Calculated properties

[r2SCAN with the gap of HSE06, with independent particles] SrCaSi (space group Pnma): highest principal long-wave refractive index = 3.51, energy of the single oscillator that stands for its dispersion = 2.6 eV